DFT results

| crystal | space group | method | remark | result |
|---|---|---|---|---|
| ThGd | Pm-3m, #221 | SevenNet-0 (machine-learned potential) | not the ground state | conventional cell volume 63.73 Å³; number of atoms in the cell 2; volume per atom 31.86 Å³ |
| La4Mg7Si6 | C2/m, #12 | DFT (r2SCAN) | - | conventional cell volume 795.9 Å³; number of formula units Z 2 |
| InGa4AlN6 | Cm | PET-OMAD-S (machine-learned potential) | - | conventional cell volume (Z = 2) 284.8 Å³ |
| NaAlGe | P4/nmm, #129 | B3LYP | - | conventional cell volume (Z = 2) 131.2 Å³ |
| BaRh6Si4 | P-6m2, #187 | SOGGA | - | conventional cell volume 161.7 Å³; number of atoms in the cell 11 |
| NiCu2Al3 | Fmm2, #42 | DFT (PBE) | - | conventional cell volume (24 atoms) 355.8 Å³ |
| Sr2Au4Zn3Bi | P-4m2 | DFT (r2SCAN) | - | conventional cell volume (Z = 1) 228.1 Å³; volume per atom 22.81 Å³ |
| TlCuZrTe3 | Cmcm, #63 | HSEsol | - | conventional cell volume 655.4 Å³; number of formula units Z 4; volume per atom 27.31 Å³ |